r²SCAN gives KSbO3 (R-3) a 11 component of the elastic stiffness tensor in Voigt notation of 182 GPa, a 12 component of the elastic stiffness tensor in Voigt notation of 85.3 GPa, a 13 component of the elastic stiffness tensor in Voigt notation of 29.6 GPa, a 33 component of the elastic stiffness tensor in Voigt notation of 96.5 GPa, a 44 component of the elastic stiffness tensor in Voigt notation of 25.7 GPa and a 14 component of the elastic stiffness tensor in Voigt notation of 5.4 GPa.
r²SCAN predicts that Hf3Mn (Immm) has a 44 component of the elastic stiffness tensor in Voigt notation of 80.9 GPa, a 55 component of the elastic stiffness tensor in Voigt notation of 82.1 GPa and a 66 component of the elastic stiffness tensor in Voigt notation of 54.2 GPa.